DFT results

At the r²SCAN level, PPt5Tl (No. 123) shows a unit cell volume of 112.8 Å³, a number of formula units Z of 1 and a volume per atom of 16.11 Å³. According to r2SCAN+rVV10, In3Lu3SnTe7 (No. 146) has a unit-cell volume (hexagonal axes) of 1341 Å³, a number of atoms in the cell of 42 and a volume per atom of 31.92 Å³. According to LDA, O3-sodium cobalt oxide (No. 166) has a unit-cell volume (hexagonal axes) of 106.7 Å³ and a number of formula units Z of 3. According to SOGGA, Cu2FePt3 (No. 123) has a cell volume (Z = 1) of 79.21 Å³ and a volume per atom of 13.20 Å³.